DFT results

Compound & Symmetry & Theory & Average bond length from Te to its 3 closest atoms [Å] \\
\hline
Sn2TiTe3Se3 & P1 & rev-vdW-DF2 & 2.949 \\